Calculated properties

r²SCAN+rVV10 predicts that RhSeF (P3m1) has a Bader volume averaged over Rh sites of 15.2 Å3, a Bader volume averaged over Se sites of 20.7 Å3 and a Bader volume averaged over F sites of 12.4 Å3. r2SCAN predicts that AsGa$_{2}$Ti$_{5}$ (Amm2) has a Bader volume averaged over Ti sites of 12.3 Å3, a Bader volume averaged over Ga sites of 22.0 Å3 and a Bader volume averaged over As sites of 23.2 Å3. r2SCAN gives Hf5CuSb3 (P63/mcm) a Bader volume averaged over Hf sites of 15.9 Å3, a Bader volume averaged over Cu sites of 17.8 Å3 and a Bader volume averaged over Sb sites of 27.7 Å3. r²SCAN+rVV10 predicts that CsK2Bi (Fm-3m) has a Bader volume averaged over Cs sites of 41.6 Å3, a Bader volume averaged over K sites of 24.1 Å3 and a Bader volume averaged over Bi sites of 74.2 Å3. r2SCAN predicts that Ag$_{2}$Cu$_{3}$Ga$_{8}$ (P2/m) has a Bader volume averaged over Cu sites of 13.3 Å3, a Bader volume averaged over Ag sites of 20.3 Å3 and a Bader volume averaged over Ga sites of 16.8 Å3. r2SCAN gives C$_{4}$Ni$_{13}$Yb$_{4}$ (Cmmm) a Bader volume averaged over Yb sites of 14.3 Å3, a Bader volume averaged over Ni sites of 13.0 Å3 and a Bader volume averaged over C sites of 9.4 Å3. r2SCAN gives Ga$_{3}$PdSr$_{3}$ (C2/m) a Bader volume averaged over Sr sites of 22.1 Å3, a Bader volume averaged over Pd sites of 28.3 Å3 and a Bader volume averaged over Ga sites of 32.8 Å3. r2SCAN predicts that CuHfTi (P4/mmm) has a Bader volume averaged over Hf sites of 19.4 Å3, a Bader volume averaged over Ti sites of 12.7 Å3 and a Bader volume averaged over Cu sites of 18.5 Å3. r2SCAN predicts that LaPdAuIn2 (P4/nmm) has a Bader volume averaged over La sites of 24.3 Å3, a Bader volume averaged over Pd sites of 22.9 Å3, a Bader volume averaged over Au sites of 28.7 Å3 and a Bader volume averaged over In sites of 21.0 Å3. r²SCAN+rVV10 predicts that ordered PbSe$_{0.5}$S$_{0.5}$ (R$\bar{3}$m) has a Bader volume averaged over Pb sites of 25.0 Å3, a Bader volume averaged over Se sites of 31.9 Å3 and a Bader volume averaged over S sites of 28.4 Å3. r²SCAN+rVV10 gives SeTeW (P$\bar{6}$m2) a Bader volume averaged over W sites of 15.5 Å3, a Bader volume averaged over Te sites of 28.5 Å3 and a Bader volume averaged over Se sites of 25.1 Å3. r²SCAN+rVV10 predicts that C$_{18}$H$_{11}$IN$_{2}$O (P$\bar{1}$) has a Bader volume averaged over C sites of 10.0 Å3, a Bader volume averaged over H sites of 6.4 Å3, a Bader volume averaged over O sites of 17.3 Å3, a Bader volume averaged over N sites of 13.2 Å3 and a Bader volume averaged over I sites of 46.2 Å3. r²SCAN+rVV10 gives YAuS2 (C2/c) a Bader volume averaged over Y sites of 14.3 Å3, a Bader volume averaged over Au sites of 28.3 Å3 and a Bader volume averaged over S sites of 27.5 Å3. r2SCAN predicts that CoNi$_{2}$Y$_{2}$ (Immm) has a Bader volume averaged over Y sites of 16.2 Å3, a Bader volume averaged over Co sites of 18.8 Å3 and a Bader volume averaged over Ni sites of 19.0 Å3. r2SCAN predicts that YMg9Zn2 (I41/amd) has a Bader volume averaged over Y sites of 23.9 Å3, a Bader volume averaged over Mg sites of 12.0 Å3 and a Bader volume averaged over Zn sites of 54.0 Å3. r2SCAN gives BiLa$_{2}$Pt$_{4}$Sn$_{3}$ (P$\bar{4}$m2) a Bader volume averaged over La sites of 23.3 Å3, a Bader volume averaged over Pt sites of 25.8 Å3, a Bader volume averaged over Sn sites of 20.2 Å3 and a Bader volume averaged over Bi sites of 23.8 Å3. r2SCAN predicts that Ca$_{3}$Ga$_{9}$Ge$_{2}$ (Immm) has a Bader volume averaged over Ca sites of 14.3 Å3, a Bader volume averaged over Ga sites of 21.1 Å3 and a Bader volume averaged over Ge sites of 23.4 Å3. r2SCAN predicts that AuGe$_{2}$LaNi (I$\bar{4}$m2) has a Bader volume averaged over La sites of 21.6 Å3, a Bader volume averaged over Ni sites of 15.0 Å3, a Bader volume averaged over Au sites of 21.9 Å3 and a Bader volume averaged over Ge sites of 18.5 Å3. r2SCAN predicts that Ag$_{5}$Ca$_{2}$Pt$_{5}$ (Pmmm) has a Bader volume averaged over Ca sites of 14.3 Å3, a Bader volume averaged over Pt sites of 22.3 Å3 and a Bader volume averaged over Ag sites of 18.2 Å3. r2SCAN predicts that VRh2Cu (Pmmn) has a Bader volume averaged over V sites of 9.1 Å3, a Bader volume averaged over Rh sites of 15.9 Å3 and a Bader volume averaged over Cu sites of 10.8 Å3. r2SCAN predicts that KMgRhF6 (Imma) has a Bader volume averaged over K sites of 23.2 Å3, a Bader volume averaged over Mg sites of 4.4 Å3, a Bader volume averaged over Rh sites of 12.1 Å3 and a Bader volume averaged over F sites of 14.9 Å3. r2SCAN predicts that Bi$_{2}$FeNiTi$_{2}$ (I$\bar{4}$2d) has a Bader volume averaged over Ti sites of 12.0 Å3, a Bader volume averaged over Fe sites of 16.1 Å3, a Bader volume averaged over Ni sites of 16.3 Å3 and a Bader volume averaged over Bi sites of 27.2 Å3. r2SCAN predicts that BiP$_{14}$Zn (Pnma) has a Bader volume averaged over Zn sites of 15.5 Å3, a Bader volume averaged over Bi sites of 29.0 Å3 and a Bader volume averaged over P sites of 21.1 Å3. r²SCAN+U predicts that B$_{2}$Ba$_{2}$FeO$_{6}$ (P$\bar{1}$) has a Bader volume averaged over Ba sites of 21.9 Å3, a Bader volume averaged over Fe sites of 9.8 Å3, a Bader volume averaged over B sites of 1.6 Å3 and a Bader volume averaged over O sites of 14.0 Å3. r²SCAN+rVV10 predicts that CLa$_{4}$N (P2/m) has a Bader volume averaged over La sites of 31.6 Å3, a Bader volume averaged over C sites of 17.7 Å3 and a Bader volume averaged over N sites of 14.9 Å3. r²SCAN+rVV10 predicts that Ag$_{2}$AtPo (P$\bar{1}$) has a Bader volume averaged over Ag sites of 23.0 Å3, a Bader volume averaged over Po sites of 34.6 Å3 and a Bader volume averaged over At sites of 43.5 Å3. r2SCAN gives Ge$_{2}$O$_{7}$Rb$_{2}$Sn$_{2}$ (P$\bar{3}$m1) a Bader volume averaged over Rb sites of 24.6 Å3, a Bader volume averaged over Sn sites of 26.5 Å3, a Bader volume averaged over Ge sites of 8.1 Å3 and a Bader volume averaged over O sites of 16.5 Å3. r2SCAN predicts that Co$_{2}$IrPt (R$\bar{3}$m) has a Bader volume averaged over Co sites of 10.5 Å3, a Bader volume averaged over Ir sites of 15.6 Å3 and a Bader volume averaged over Pt sites of 15.9 Å3. r2SCAN predicts that Am$_{3}$NaO$_{6}$Ta (R$\bar{3}$c) has a Bader volume averaged over Na sites of 7.6 Å3, a Bader volume averaged over Am sites of 20.2 Å3, a Bader volume averaged over Ta sites of 9.2 Å3 and a Bader volume averaged over O sites of 13.0 Å3. r2SCAN predicts that Pt$_{2}$Yb$_{5}$ (C2/c) has a Bader volume averaged over Yb sites of 22.1 Å3 and a Bader volume averaged over Pt sites of 38.1 Å3. r²SCAN+U+rVV10 predicts that K3Na3MnI8 (R-3m) has a Bader volume averaged over K sites of 22.5 Å3, a Bader volume averaged over Na sites of 10.3 Å3, a Bader volume averaged over Mn sites of 14.3 Å3 and a Bader volume averaged over I sites of 55.3 Å3. r2SCAN gives Ca$_{2}$Ga$_{2}$Rh$_{5}$Sb (P4/mbm) a Bader volume averaged over Ca sites of 12.4 Å3, a Bader volume averaged over Rh sites of 20.1 Å3, a Bader volume averaged over Ga sites of 12.6 Å3 and a Bader volume averaged over Sb sites of 19.6 Å3.